Simulation summary

At the DFT-PBE level, tetragonal HfMoSe4 (space group P-4m2, #115) (remark: another spin order may be lower) shows a magnetic moment per formula unit of 1.98 μB.